DFT results

Within r²SCAN, At₂FrO₆Rb (Pm) is found to have an E_above_hull of 10 meV atom⁻¹, a D_calc of 7.16 g/cc and a formation energy per atom including spin-orbit coupling of -0.840 eV/atom.
Within r²SCAN+rVV10, a lanthanum(001) coating on tantalum carbide (001) is found to have an interfacial cleavage energy of 2.28 J/m^2, an interfacial work of adhesion (bounded above by 2γ of the metal) of 1.68 J/m^2, a contact angle of 0 degrees and an interfacial separation of 2.53 Å.
Ho5Tl3 (P63/mcm) was studied in r²SCAN, where its absorption cross section per particle volume (C_abs/V) for a small sphere immersed in water, 400 to 700 nm equals 21 μm²/μm³ and its absorption cross section per particle volume (C_abs/V) for a small sphere immersed in water, 700 to 1350 nm equals 5.6 μm²/μm³.
Within r²SCAN+U, C₂CrKO₆ (R3̄) is found to have a number of electrons in occupied 3p states per K atom of 6.0, a band center ε_3p − E_VBM of occupied K states of -11.44 eV, a number of electrons in occupied 3d states per Cr atom of 4.1, a band center ε_3d − E_VBM of occupied Cr states of -2.02 eV, a number of electrons in occupied 2p states per C atom of 1.4 and a band center ε_2p − E_VBM of occupied C states of -6.45 eV.
Within BEEF-vdW, intermetallic MoCu₃ (Pmmn) is found to have a formation enthalpy of 0.36 eV/atom.
amorphous Si74Sr26 oxide was studied in r²SCAN+rVV10 (remark: a learned potential made the glass), where its ⟨Z*⟩ of O equals -1.69 e, its ⟨Z*⟩ of Si equals 3.12 e and its ⟨Z*⟩ of Sr equals 2.41 e.
Within GGA-PBEsol, Al₃GaP₂Sb₂ (Amm2) ([001] axis strained uniaxially by -2%) is found to have a hole conductivity effective mass (directional harmonic mean) of 0.212 m_0, a total energy per atom referenced to zero strain of 2.036 meV atom⁻¹ and a uniaxial stress (tension positive) of -1.305 GPa.
As₄H₈O₁₆Tc (P1̄) was studied in the spin-polarised Bethe-Salpeter equation (on G0W0's levels from HSE06), where its lowest d-d exciton energy (BSE) equals 3.00 eV.
Within r²SCAN+rVV10, In2HfF6 (C2/m) is found to have an effective mass of electrons of 1.50 m_0.
CaO₁₂S₃Sn (R3c) was studied in r²SCAN, where its S-site V_zz equals -4.15 ×10²¹ V/m², its η of the EFG at S equals 0.40, its magnitude of C_Q(S) equals 6.97 MHz and its highest nuclear quadrupole resonance frequency of sulfur equals 3.58 MHz.
A (001)-oriented surface of calcium manganese chloride (Ca₅MnCl₁₂) (C2/m) was studied in r²SCAN+U+rVV10, where its surface energy σ equals 0.09 J/m^2.
Within r²SCAN+U+rVV10, CsGeVI6 (C2) is found to have a net magnetization of 0.058 T.
yttrium scandium aluminum nitride (YSc₂AlN₄) (Pmmm) was studied in GGA-PBEsol, where its wavenumber of the lowest-lying optical phonon at the Brillouin zone centre (negative if imaginary) equals -155.9 cm⁻¹.
Sr vacancy in SrY2O4 (Fd-3m) was studied in r²SCAN with HSE06 band edges, where its emission FWHM at room temperature for electron capture in charge state -1 equals 0.67 eV.
intermetallic Sc₂CoCuSn₂ (P3m1) was studied in LDA, where its formation enthalpy equals -0.56 eV/atom.
the interface between WIr and zinc oxide (0001̄) was studied in r²SCAN, where its interface energy per unit area equals 2.48 J/m^2.
A (101̄0)-oriented surface of intermetallic BaNiGa₂ (R3̄m) (film 6.0 angstroms in thickness) was studied in HSE, where its work function equals 3.16 eV.
K2OsBr6 (I4/mmm) was studied in HSE, where its calculated smallest direct band-gap energy E_g,dir equals 1.50 eV.
Within r²SCAN+rVV10, potassium chromium telluride (KCrTe₂) (Fd3̄m) is found to have a largest local moment of 3.37 μB, a net magnetization of 0.31 T and an energy change from FM to the most stable non-FM ordering of 36 meV per magnetic atom.
Mg₂Mn₂S₃Te (R3m) was studied in MACE-MPA-0+D3(BJ) (machine-learned potential), where its atomic volume equals 24.1 Å3/atom.
VMnB3 (Cmcm) was studied in r²SCAN, where its d ln μ/d ln V of the magnetic moment μ equals 1.95 and its inverse volume compressibility equals 261 GPa.
tripotassium phosphate (Pnma) was studied in r²SCAN, where its frequency of the strongest IR mode equals 1009 cm⁻¹, its intensity of the strongest infrared line equals 755 km/mol, its summed IR intensity ΣI_IR equals 3265 km/mol and its highest polar longitudinal optical phonon frequency equals 1071 cm⁻¹.
iron orthotitanate (C2/c) was studied in r²SCAN+U, where its rms displacement of Fe along the a axis at 298 K equals 0.092 Å, its u_rms(Fe) along b at 298 K equals 0.079 Å, its root-mean-square displacement of iron along the c axis at 298 K equals 0.095 Å, its rms displacement of Ti along the a axis at 298 K equals 0.086 Å, its u_rms(Ti) along b at 298 K equals 0.075 Å and its root-mean-square displacement of titanium along the c axis at 298 K equals 0.075 Å.
Within r²SCAN, N₂TeTh₂ (I4/mmm) is found to have a Froehlich coupling parameter of the electron polaron of 1.36, an electron polaron binding energy E_p of 52 meV, an electron polaron effective mass of 0.76 m_0, a hole Fröhlich parameter α_h of 1.38, an E_b (hole polaron) of 53 meV and a hole-polaron mass m_pol of 0.67 m_0.
indium gallium scandium phosphide (InGaScP₃) (P6₃mc) (fixed InGaAlP₃ cell) was studied in HSE12, where its calculated minimum direct energy gap equals 2.172 eV.
Within r²SCAN, intermetallic Ca₂Zn₂Al₃ (C2/m) is found to have a bulk resistivity times mean free path along the axis where the product is largest of 20.2 ×10⁻¹⁶ Ω m².
amorphous In₀.₀₅Ge₀.₀₈Se₀.₈₇ was studied in r²SCAN with HSE06's shift (remark: a learned potential made the glass), where its n at 1550 nm equals 2.676.
Within PET-OMat-S (machine-learned potential), intermetallic NiAu₂CuSn₂ (Immm) is found to have a wavenumber of the lowest-lying optical phonon at the Brillouin zone centre (negative if imaginary) of 47.33 cm⁻¹.
CeEuN2 (R-3m) was studied in r²SCAN, where its Eu-site V_zz equals -5.30 ×10²¹ V/m², its η of the EFG at Eu equals 0.00, its magnitude of C_Q(Eu) equals 116 MHz, its highest nuclear quadrupole resonance frequency of europium equals 34.7 MHz, its N-site V_zz equals 0.44 ×10²¹ V/m² and its η of the EFG at N equals 0.00.
Within r²SCAN+rVV10, potassium lead plutonium chloride (K₂PbPuCl₈) (Pmmm) is found to have a local magnetic moment on Pu of 3.98 μB.
Within r²SCAN, MgRu2Sn (P4/mmm) is found to have a mean atoms-in-molecules (AIM) basin volume for Mg of 5.0 Å^3, a mean atoms-in-molecules (AIM) basin volume for Ru of 20.5 Å^3 and a mean atoms-in-molecules (AIM) basin volume for Sn of 16.3 Å^3.
potassium tetrasilicate (P4̄2₁m) was studied in r²SCAN+rVV10, where its magnetization M equals 0.00 μ_B/atom.